Within LDA, orthorhombic Mg3MnO4 (Pmmm, no. 47) is found to have a magnetic moment of 0.00 μB per formula unit.